* In5Co2Ti2Zr2 (No. 10): r2SCAN bulk modulus 100 GPa
* a-ZrO2 covered by largely disordered AlCd, with 7 interfacial O atoms per nm²: r2SCAN with HSE06 band edges (remark: a learned potential made the glass; doubtful) hole Schottky barrier 4.02 eV
* Al2Co8TaW (No. 156): HSE06 theoretical E_gap 0.0 eV
* amorphous Si25Te50S25: r2SCAN+rVV10 (remark: a learned potential made the glass) isochoric specific heat capacity from harmonic phonons at 100 K 0.193 kJ/(kg K), isochoric specific heat capacity from harmonic phonons at 150 K 0.232 kJ/(kg K), isochoric specific heat capacity from harmonic phonons at 200 K 0.257 kJ/(kg K), isochoric specific heat capacity from harmonic phonons at 250 K 0.273 kJ/(kg K), isochoric specific heat capacity from harmonic phonons at 300 K 0.284 kJ/(kg K), isochoric specific heat capacity from harmonic phonons at 400 K 0.297 kJ/(kg K)